With G₀W₀@r2SCAN, we obtain for TlPb2Cl7 (space group P2_1/m, no. 11) a calculated G₀W₀ quasiparticle band gap of 3.95 eV. With G₀W₀@r2SCAN, we obtain for RbYO2 (space group R-3m, no. 166) a calculated G₀W₀ quasiparticle band gap of 6.03 eV. With derived from G₀W₀@r2SCAN, we obtain for InAlO3 (space group P6_3/mmc, no. 194) a calculated G₀W₀ quasiparticle band gap of 4.81 eV. With G₀W₀@r2SCAN, we obtain for WMoO6 (space group P2_1, no. 4) a calculated G₀W₀ quasiparticle band gap of 3.28 eV.